First-principles data

Q: What does r2SCAN+rVV10 give for Ba4 Br1 I2 In1 [P2/m]?
A: The imaginary part of the dielectric constant due to interband transitions at 3 eV is 2.8 and the imaginary part of the dielectric constant due to interband transitions at 5 eV is 2.2.

Task: estimate the r²SCAN result for ordered HfGa0.75Al0.25 [Pmm2].
Answer: EFG Vzz (Al) 0.85 ×10²¹ V/m², (Vxx − Vyy)/Vzz at the Al site 0.31, absolute value of the nuclear quadrupole coupling constant of aluminum 3.02 MHz and highest NQR transition frequency for Al 0.889 MHz

Task: estimate the PET-MAD-S 1.6 (machine-learned potential) result for a (001) slab of Mo3 N1 Pd2 [P4132] (10.2 Å film).
Answer: surface energy 2.8 J/m2

Task: estimate the r2SCAN+rVV10 result for Ba1 Mn1 Se4 Sr2 [Cmcm].
Answer: hull distance 39 meV atom⁻¹, cohesive energy (E_coh) 4.55 eV atom⁻¹ and crystal density 4.73 g/cc

Task: estimate the r²SCAN result for the (101) surface of ScNbP [Pnma].
Answer: E_vac − EF 3.5 eV

Task: estimate the r²SCAN result for Co1 In1 Mg2 [Cmcm].
Answer: saturation magnetisation μ_0M_s 0.21 T and spin polarisation at the Fermi level -45 %

Q: What does Eliashberg theory (on r2SCAN's linear response, with PBEsol's spin-orbit correction) give for B4 Ta3 [Immm]?
A: The Sommerfeld coefficient γ (r2SCAN, SOC-corrected where applicable) is 5.69 mJ/(mol K²), the Tc (anisotropic Eliashberg, r2SCAN, any SOC correction included) is 0.5 K, the electron-phonon coupling constant λ is 0.39, the Tc from the isotropic Eliashberg equations using r2SCAN with any SOC correction applied is 0.4 K, the clean-limit London penetration depth (r2SCAN, with any spin-orbit correction) is 40 nm and the ξ_clean (r²SCAN, incl. spin-orbit coupling correction, if any) is 1610 nm.

Q: What does r²SCAN give for V3Ir/SiGe(110)?
A: The energy per unit interface area is 0.94 J/m2.

Q: What does r²SCAN give for FeCoP [Pnma]?
A: The average vibrational frequency of the iron atoms is 201 cm^-1, the average vibrational frequency of the cobalt atoms is 261 cm^-1 and the average vibrational frequency of the phosphorus atoms is 360 cm^-1.

Q: What does r²SCAN give for InB4O7 [Pmn21]?
A: The DOS effective mass md* of the conduction band is 8.1 m₀, the NC (300 K) is 5.8e+20 cm^-3, the ΔE to next CB (same spin) is 0.00 eV, the mh is 10 m₀, the m*_DOS,h is 13 m₀ and the valence band effective density of states Nv at 300 K is 1.2e+21 cm^-3.

Task: estimate the EAM (force field) result for Al1 Co2 Cu4 [P1] (remark: without LO-TO splitting).
Answer: highest optical phonon frequency at Γ 307 cm^-1

Task: estimate the r²SCAN result for Au5 La4 Rh2 [P2/m].
Answer: La 5d orbital occupancy per atom 2.1, normalized first moment of the occupied La 5d projected density of states about EF -2.78 eV, La 4f orbital occupancy per atom 0.2, normalized first moment of the occupied La 4f projected density of states about EF -2.38 eV, Rh 4d orbital occupancy per atom 8.4 and normalized first moment of the occupied Rh 4d projected density of states about EF -2.26 eV

Task: estimate the PBEsol result for Mn1 W3 [Cmmm].
Answer: Poisson's ratio (Hill) 0.305, longitudinal sound velocity vl (polycrystalline) 5.219 km s⁻¹, speed of sound (shear waves, polycrystal) 2.763 km s⁻¹ and ΘD (elastic) 376.1 K

Task: estimate the r2SCAN+U result for Gd2 Ni1 O4 [I4/mmm].
Answer: hull distance 144 meV atom⁻¹ and crystal density 8.44 g/cc

Q: What does r2SCAN+rVV10 give for a-Sb-Se-Te (33 at.% Se and 31 at.% Te, balance Sb) (remark: a learned potential made the glass; this method failed its lab check; its conductivities tend to be low)?
A: The diffuson thermal conductivity (Allen-Feldman) at 300 K is 0.165 W/m-K and the thermal diffusivity D at T = 300 K is 0.135 mm²/s.

Task: estimate the r2SCAN+rVV10 result for I-42d AgGaTe2(101) on I-42d AgInSe2(101), fit 2.
Answer: separation work 0.92 J/m2, shortest interfacial contact distance 2.43 Å and interface dipole -0.09 eV

Q: What does r2SCAN+U give for C2 Ca1 O6 V1 [R-3]?
A: The DOS effective mass md* of the conduction band is 5.4 m₀, the NC (300 K) is 3.2e+20 cm^-3, the ΔE to next CB (same spin) is 0.70 eV, the energy separation to the opposite-spin conduction band minimum is 0.20 eV, the mh is 18 m₀ and the m*_DOS,h is 15 m₀.

Task: estimate the PBEsol result for Hf1 S4 Sr2 [Pbam] (+1% uniaxial strain along [010]).
Answer: lowest q = 0 optical phonon frequency ν_opt (minus sign if imaginary) 22.04 cm^-1, mean electronic dielectric constant ε∞ 6.237 and directionally averaged long-wavelength refractive index 2.498

Task: estimate the PBEsol result for Ni5 Pd3 [Cmmm].
Answer: calculated band gap Eg 0.0 eV

Q: What does r²SCAN give for La4PtAu [P21/m]?
A: The mean atomic volume is 32 Å^3/atom.

Q: What does PBEsol give for a zinc-for-cadmium substitution in Cd2 H2 O6 S1 [C2/c] (1 in 8) (remark: doubtful: the cell isn't fully relaxed)?
A: The energy of substitution is -0.3 eV.

Q: What does r2SCAN+U give for Ba2Co(AsO4)2 [P-1]?
A: The formation energy from the elements is -2.2 eV atom⁻¹.

Task: estimate the r²SCAN result for As4 Cu1 Ni3 Y2 [P-4m2].
Answer: imaginary part of the dielectric constant due to interband transitions at 3 eV 12 and imaginary part of the dielectric constant due to interband transitions at 5 eV 8.9

Task: estimate the r²SCAN result for Sr5Cu2O8 [I4/mmm].
Answer: frequency of the highest polar LO mode 605 cm^-1

Q: What does r²SCAN give for Cd1 O6 Pb2 Pt1 [Cmmm]?
A: The imaginary part of the dielectric constant due to interband transitions at 3 eV is 3.7 and the imaginary part of the dielectric constant due to interband transitions at 5 eV is 4.4.

Task: estimate the r²SCAN result for Bi2 Cr2 Ra1 [I4/mmm].
Answer: density of states N(E) averaged over approximately EF ± 0.2 eV 0.489 states/eV per atom and maximum local spin moment 3.983 μB

Task: estimate the r²SCAN result for the 121Sb Mössbauer spectrum of half-Heusler LuNiSb [F-43m].
Answer: Sb isomer shift δ (vs. InSb) 2.46 mm/s and nuclear quadrupole coupling constant of antimony 0.00 mm/s

Q: What does r²SCAN give for Mn1 Si1 Y1 [P4/nmm]?
A: The one-dimensional rms displacement of Y atoms at 0 K is 0.038 Å, the one-dimensional rms displacement of Mn atoms at 0 K is 0.043 Å and the one-dimensional rms displacement of Si atoms at 0 K is 0.050 Å.

Task: estimate the r2SCAN+rVV10 result for a (01-13) slab of Mo4 Nb3 Ti2 [P-3m1].
Answer: surface energy 3.0 J/m2

Task: estimate the r2SCAN+rVV10 result for Cl6 Fr2 In1 La1 [Fm-3m].
Answer: Cl 3p orbital occupancy per atom 5.5 and VBM-referenced center of mass of the occupied Cl 3p partial DOS -3.19 eV

Q: What does r²SCAN give for Co2 Sn1 Y6 [Immm]?
A: The Y 4d contribution to N(EF) in states per eV per Y atom is 0.51, the Co 3d contribution to N(EF) in states per eV per Co atom is 0.48, the Sn 5s contribution to N(EF) in states per eV per Sn atom is 0.013 and the Sn 5p contribution to N(EF) in states per eV per Sn atom is 0.12.

Task: estimate the r2SCAN+rVV10 result for Cr1 Mo2 N1 [P63/mmc].
Answer: density of states N(E) averaged over approximately EF ± 0.2 eV 0.587 states/eV per atom, spin polarization P close to the Fermi level 50.10 % and maximum local spin moment 3.067 μB